Simulation summary

Cs4HF2Br (Pmmm, no. 47); DFT-r2SCAN; volume of the unit cell 275.1 Å³; number of formula units Z 1; volume per atom 34.38 Å³
V3W2 (Fmmm, no. 69); DFT-PBEsol; volume of the unit cell 278.8 Å³; number of formula units Z 4
NaGaGeBrCl5 (P1, no. 1); DFT-PBEsol; volume of the unit cell (Z = 1) 228.3 Å³
ordered Mg0.5Zn0.5VF5 (C2, no. 5); DFT-r2SCAN; volume of the unit cell (28 atoms) 345.8 Å³
Sc5Ga3 (P63/mcm, no. 193); MS2; volume of the unit cell (Z = 2) 332.3 Å³
K3HoSi2O7 (P63/mcm, no. 193); DFT-r2SCAN; volume of the unit cell 1197 Å³; number of formula units Z 6
beta-niobium subcarbide (P-31m, no. 162); optB88-vdW; volume of the unit cell 128.5 Å³; number of formula units Z 3; volume per atom 14.28 Å³
ordered CsBr0.5Cl2.5 (P2/m, no. 10); r²SCAN+rVV10; volume of the unit cell 250.2 Å³; number of atoms in the cell 8
YNbC2 (R-3m); DFT-PBE; volume of the unit cell (hexagonal axes, Z = 3) 159.8 Å³
BaNb2O4 (P212121, no. 19); DFT-r2SCAN; volume of the unit cell 400.7 Å³; number of atoms in the cell 28
Pb2SnNbO6 (R3m, no. 160); SevenNet-l3i5 (machine-learned potential); volume of the unit cell (hexagonal axes, Z = 3) 487.8 Å³
Hf2ZrIn9 (Fmmm, no. 69); PET-OMat-S (machine-learned potential); volume of the unit cell 1092 Å³; number of formula units Z 4
CsTi2TaS6 (P-62m, no. 189); DFT-r2SCAN; volume of the unit cell (30 atoms) 792.3 Å³
Al2S2Se (I41md, no. 109); DFT (LDA); volume of the unit cell 463.7 Å³; number of formula units Z 4
TiRuTe (F-43m); WC; volume of the unit cell (12 atoms) 229.0 Å³
Ga2NP (P3m1, no. 156); PET-OMAD-S (machine-learned potential); volume of the unit cell (12 atoms) 185.5 Å³; volume per atom 15.46 Å³
tungsten carbide (F-43m, no. 216); DFT-PBE; volume of the unit cell 104.0 Å³; number of formula units Z 4; volume per atom 13.00 Å³
Sc8Si (I4/mmm, no. 139); DFT-r2SCAN; volume of the unit cell 409.6 Å³; number of atoms in the cell 18; volume per atom 22.75 Å³
ordered RbK0.5Na0.5CuAs (Pm, no. 6); DFT-HSE06; volume of the unit cell (8 atoms) 230.5 Å³; volume per atom 28.81 Å³
PbTi2HfO6 (P4/mmm, no. 123); DFT-PBE; volume of the unit cell 117.6 Å³; number of atoms in the cell 10; volume per atom 11.76 Å³
Ba2Au2Sn (C2/c, no. 15); DFT-PBEsol; volume of the unit cell (Z = 4) 576.6 Å³; volume per atom 28.83 Å³
MgZn5O6 (R3, no. 146); DFT-PBE; volume of the unit cell (hexagonal axes, Z = 3) 445.1 Å³
nickel (Fm-3m, no. 225); DFT-PBE; volume of the unit cell 43.55 Å³; number of atoms in the cell 4
ErZn2 (Imma, no. 74); DFT-PBEsol; volume of the unit cell (Z = 4) 222.8 Å³; volume per atom 18.57 Å³